Calculated properties

At the DFT-r2SCAN level, Sr2RhPtSn4 [Amm2, #38] shows a Sr 4d PDOS at EF (states/eV/Sr atom) of 0.29, a Rh 4d PDOS at EF (states/eV/Rh atom) of 0.44, a Pt 5d PDOS at EF (states/eV/Pt atom) of 0.20, a Sn 5s PDOS at EF (states/eV/Sn atom) of 0.062 and a Sn 5p PDOS at EF (states/eV/Sn atom) of 0.32.
According to DFT-r2SCAN, Y2Pt3CuGa4 [P-4m2] has a 4d orbital population per Y atom (occupied states) of 1.9, an yttrium 4d band centre (filled states only, Fermi level at zero) of -2.66 eV, a 5d orbital population per Pt atom (occupied states) of 9.0, a platinum 5d band centre (filled states only, Fermi level at zero) of -3.77 eV, a 3d orbital population per Cu atom (occupied states) of 9.7 and a copper 3d band centre (filled states only, Fermi level at zero) of -3.15 eV.
At the r2SCAN with spin–orbit coupling level, wurtzite GaSb [P63mc] (remark: The undoped crystal's own electrons and holes change the coefficient by 10 μV/K or more up to 10¹⁹ per cm³ at 600 K and up to 10¹⁹ at 900 K, and the second set's often at heavier doping and lower temperature too. Those values, of which some even have their sign reversed, hang on the gap, and on giving electrons and holes the same relaxation time. r2SCAN usually makes a gap too narrow. HSE06 gives these bands a gap of 0.50 eV) shows an undoped Seebeck coefficient α at 600 K (scattering rate ∝ DOS) of -165 uV/K and an undoped Seebeck coefficient α at 900 K (scattering rate ∝ DOS) of -140 uV/K.
At the HSE06 with spin–orbit coupling level, LiAg3O2 [Ibam, #72] shows an intrinsic a-axis conductivity normalised by the relaxation time τ at 900 K of 5.9e-05 ×10¹⁸ per Ω m s, an intrinsic b-axis conductivity normalised by the relaxation time τ at 900 K of 5.3e-05 ×10¹⁸ per Ω m s and a σc/τ (undoped, 900 K) of 8.6e-05 ×10¹⁸ per Ω m s.
At the r2SCAN0 level, perovskite YFeO3 shows an E_form of -3.04 eV per atom.
According to r2SCAN+U shifted to the HSE06 gap, Ni(SO4)2 [R3, #146] has a calculated E_onset − Eg of 0.18 eV, a direct absorption onset at α = 10 μm⁻¹ of 2.00 eV, an optical absorption coefficient for vertical transitions at a wavelength of 589 nm of 14 per μm and a photovoltaic efficiency limit of a 0.5 μm film from direct optical transitions of 26.7 %.
At the DFT-r2SCAN level, amorphous Zr36Hf33Ta31 oxide (remark: a learned potential made the glass) shows a static relative permittivity εr of 19.128.
At the DFT-r2SCAN level, Y2NiZn5 [Cmcm, #63] shows an average Bader volume of Y of 16.2 Å3, an average Bader volume of Ni of 21.8 Å3 and an average Bader volume of Zn of 17.8 Å3.
According to r2SCAN with spin–orbit coupling, mobile electrons in GaAlS3 [Cc, #9] has a peak thermoelectric power factor per relaxation time at 300 K of 21 ×10¹⁰ W/(m K² s), a peak thermoelectric power factor per relaxation time at 600 K of 44 ×10¹⁰ W/(m K² s) and a peak thermoelectric power factor per relaxation time at 900 K of 58 ×10¹⁰ W/(m K² s).
At the r2SCAN with spin–orbit coupling level, holes in CaWON2 [P1] (remark: The undoped crystal's own electrons and holes change the coefficient by 10 μV/K or more up to 10¹⁸ per cm³ at 900 K, and the second set's often at heavier doping and lower temperature too. Those values hang on the gap, and on giving electrons and holes the same relaxation time. r2SCAN usually makes a gap too narrow. HSE06 gives these bands a gap of 1.62 eV) shows a peak thermoelectric power factor per relaxation time at 300 K of 11 ×10¹⁰ W/(m K² s), a peak thermoelectric power factor per relaxation time at 600 K of 24 ×10¹⁰ W/(m K² s) and a peak thermoelectric power factor per relaxation time at 900 K of 31 ×10¹⁰ W/(m K² s).
At the DFT-r2SCAN level, Y2IrZn16 [R3m, #160] shows an average Bader volume of Y of 16.3 Å3, an average Bader volume of Ir of 21.2 Å3 and an average Bader volume of Zn of 15.0 Å3.
At the DFT-r2SCAN level, Hf2Ge2H [Amm2, #38] shows a ρ of 11.19 g cm⁻³, an atomization energy per atom of 5.00 eV per atom and a DOS(EF) of 0.312 per eV per atom.
At the DFT-HSE06 level, V4O7 [P-1, #2] shows a calculated E_gap of 2.13 eV. Measurements on it find a band gap of 0.15 eV.
According to r2SCAN+rVV10, amorphous Sb20Ge14Se66 (remark: a learned potential made the glass) has a mass density of 4.69 g cm⁻³.
At the DFT-HSE06 level, Cs2Cu2NpSe4 [C2/m, #12] shows a calculated E_gap of 1.24 eV.
According to DFT-r2SCAN, Mn3Co4Ga5 [P2/m, #10] has a modulus of rigidity (G) of 63 GPa and a Young modulus of 162 GPa.